Simulation summary

Within DFT-r2SCAN, BaCu4Sb2 [Cmmm] is found to have a lowest zone-center optical phonon frequency (negative if imaginary) of -46.65 1/cm. trigonal BaMgVF₆ [P3̄1c] was studied in r2SCAN+U, where its electron effective mass in the ab plane equals 0.55 m_0 and its electron m* (∥ c) equals 0.58 m_0. Within DFT-HSE06, trigonal K₂Ga₂As₂O₇ [P3̄m1] is found to have a calculated energy band gap of 5.5 eV. Within r2SCAN+U+rVV10, trigonal NaCuPuCl₆ [P3̄1c] is found to have a principal EFG component Vzz at the Na site of -0.103 ×10²¹ V/m², an EFG asymmetry (Na) of 0.39, a magnitude of the Na quadrupole coupling constant of 0.259 MHz, a position of the highest-frequency peak in the sodium NQR spectrum of 0.133 MHz, a principal EFG component Vzz at the Cu site of -1.15 ×10²¹ V/m² and an EFG asymmetry (Cu) of 0.73.